First-principles data

At the r2SCAN+rVV10 level, SrI2 in Pnma, #62 (remark: without LO-TO splitting) shows a top zone-centre optical mode of 138 cm^-1.

At the r2SCAN shifted to the HSE06 gap level, Li5AlS4 in P21/m, #11 shows a photon energy hν at the 1 per micron onset of direct absorption of 5.14 eV, a computed absorption onset relative to the band gap of 0.46 eV, a photon energy hν at the 10 per micron onset of direct absorption of 5.57 eV, an optical absorption coefficient for vertical transitions at a wavelength of 589 nm of 0.00 per μm and an ideal solar cell efficiency for a 0.5 μm thick absorber with direct absorption only of 0.0 %.

At the r²SCAN level, CrFeCoRu in I-4m2, #119 (3/3 SL) (remark: doubtful) shows a magnetic moment of 0.64 μB/atom.

According to r²SCAN, BaAsF5 in P-1, #2 (300 K) has a lattice contribution to the thermal conductivity of 1.1 W/(m·K), a monoisotopic lattice thermal conductivity of 1.1 W/(m·K), a κph with boundary scattering for 100 nm grains of 1.0 W/(m·K), a phonon thermal diffusivity of 0.48 mm²/s, a constant-volume heat capacity of 2.29 MJ/(m³ K) and an anharmonic phonon linewidth as a percentage of phonon frequency (weighted by heat capacity) of 6.2.

According to r²SCAN, Li2BaSiS4 in I-42m has an ε_elec from r2SCAN of 4.31.

According to r²SCAN, Mg3Ag3Au2 in Pmmm, #47 has a mean Bader charge on magnesium atoms of 1.60 e, a mean Bader charge on silver atoms of -0.62 e and a mean Bader charge on gold atoms of -1.46 e.

At the r2SCAN with HSE06 band edges level, the Al_{Hf} defect in Mg2HfO4 in C2/m, #12 (remark: further charges may be stable) shows an acceptor level (0/-) above Ev of 1.62 eV and an acceptor level (0/-) below Ec of 3.86 eV.

At the r²SCAN level, Mg4PdCu in I422, #97 shows a computed VBM–CBM gap of 0.00 eV.

According to HSE06, HfTi2Sn in Pmmm, #47 has a formation energy from the elements of -0.22 eV atom⁻¹.

At the r²SCAN level, V 2p core electrons in Sr5V3O12(O2) in P63/m, #176 (reference: vanadium, in space group 229) shows a binding energy relative to the Fermi level of 514.94 eV, a core-level shift of 2.84 eV, an initial-state core-level shift of 1.18 eV and a BE shift due to core-hole screening of 1.66 eV.

According to r²SCAN, NbW4Cr in P4/mmm, #123 has a Cr quadrupolar coupling magnitude of 5.93 MHz and a max. NQR freq. (Cr) of 2.96 MHz.

At the r2SCAN+U level, In3UI2Br6 in C2/m, #12 shows an E above hull of 87 meV/atom and a D_calc of 4.80 g/cc.

At the HSE06 level, Ba3MgH8 in P63mc, #186 shows a computed VBM–CBM gap of 3.62 eV.

According to r²SCAN, Ag2Hf(BO3)2 in C2/m, #12 (remark: has imaginary modes) has a most imaginary phonon frequency of -146 cm^-1, a high-frequency edge of the phonon DOS of 1428 cm^-1 and a highest LO phonon frequency at Γ of 1422 cm^-1.

According to r2SCAN+U, Rb3NpF8 in I4/mmm, #139 has an E above hull of 0.0 meV/atom and a D_calc of 4.67 g/cc.

According to PBEsol, delafossite LaCuO2 (-3% (11-20) biaxial strain) has an elastic strain energy of 20.02 meV/atom and a direction-averaged in-plane stress σip (positive for tension) of -6.150 GPa.

At the r²SCAN level, Mo6Ga31 in P-1, #2 shows a Mo-4d N(EF) per eV per Mo atom of 0.55, a Ga-4s N(EF) per eV per Ga atom of 0.035 and a Ga-4p N(EF) per eV per Ga atom of 0.21.

At the OFR2 level, the Sc_{i}^0 defect in Sc2S3 in R-3, #148 (30-atom supercell) shows a computed maximum gap around the Fermi energy of 1.138 eV and a computed energy separation between the highest filled and lowest empty states of 0.000 eV. Measurements on undoped Sc2S3 (Fddd) find a band gap of 2.8 eV.

At the r2SCAN+rVV10 with HSE06 band edges level, Mg on In's site in HgInAsSe in R3m (in the growth that favours it most) shows a charge-state +1 formation energy (EF at the VB maximum) of 2.49 eV, a charge-state 0 formation energy (EF at the VB maximum) of 1.73 eV and a charge-state -1 formation energy (EF at the VB maximum) of 1.76 eV.

At the r²SCAN level, Bi2TiO5 in Cmc21 shows an elastic modulus c11 of 88.8 GPa, an elastic modulus c12 of 43.2 GPa, an elastic modulus c13 of 8.1 GPa, an elastic modulus c22 of 98.8 GPa, an elastic modulus c23 of -3.7 GPa and an elastic modulus c33 of 83.4 GPa.

At the r²SCAN level, AlB3N3P in R3m, #160 shows a cell volume per atom of 8.5 Å3/atom.

According to HSE06, YTa7O19 in P-6c2 has a computed VBM–CBM gap of 4.84 eV.

At the r²SCAN level, BaCuSF in P4/nmm (remark: without LO-TO splitting) shows a top zone-centre optical mode of 298 cm^-1.

At the PBEsol level, a (001)-oriented surface of NbW6Mo5 in Immm, #71 (d_slab = 13.4 Å) (remark: doubtful) shows an average DOS within approximately ±0.2 eV of the Fermi level of 0.657 states/eV per atom.

At the PBEsol level, FrK2I2Br in Cm (remark: doubtful) shows a harmonic mean of the directional hole effective masses of 1.451 m₀.

At the r²SCAN level, LiBaErS3 in Cmcm shows an electron effective mass along the a axis of 0.31 m₀, an electron effective mass along b of 0.59 m₀ and a conduction-band effective mass along c of 0.81 m₀.

According to r²SCAN, Mg3HgZn2S6 in P1, #1 (ordering with P1 symmetry, 47% of pairs unlike) (remark: doubtful: it includes the strain energy of another functional's geometry) has an energy per atom referenced to the Cm-ordered phase with 33% unlike pairs of -0.474 meV/atom.

At the r2SCAN+rVV10 with HSE06 band edges level, a film of cubic Au(111) on orthorhombic Ag2SeO4(001) (remark: this method failed a lab check: a barrier's change between two metals on one substrate) shows an n-type SBH of 0.788 eV and a p-type SBH of 1.25 eV.

At the r2SCAN+D3(BJ)-ATM level, CsAuF6 in R-3, #148 shows a wavenumber of the lowest-lying optical phonon at the Brillouin zone centre (negative if imaginary) of 68.95 cm^-1, a mean high-frequency relative permittivity of 2.476, a n_avg (long-wavelength limit, mean over directions) of 1.574 and a ne − no of 0.013.

At the r2SCAN with HSE06 band edges level, the Mg_{Y} defect in Gd2S3-type Y2O3 in Pnma, #62 (4c position, (x, y, z) = (0.18, 0.25, 0.2), growth chemical potentials minimizing the defect's E_form) shows a charge-state +1 formation energy (EF at the VB maximum) of 1.69 eV, a charge-state 0 formation energy (EF at the VB maximum) of 2.19 eV and a charge-state -1 formation energy (EF at the VB maximum) of 2.98 eV.

At the r²SCAN level, LuBiO3 in R-3, #148 (at a pressure of 6 GPa) shows a wavenumber of the lowest-lying optical phonon at the Brillouin zone centre (negative if imaginary) of 113.1 cm^-1, a mean high-frequency relative permittivity of 5.260, a n_avg (long-wavelength limit, mean over directions) of 2.293 and a ne − no of -0.031.

At the r²SCAN level, a (100)-oriented surface of ZnMn2S4 in Fd-3m, #227 (outermost layer Zn, subsurface Mn2S2 and, on the other side, outermost layer Mn2S2, subsurface 2 S) shows an average surface formation energy of 0.45 J m-2 and an isotropic part of the mean tensile surface stress of 2.0 N/m.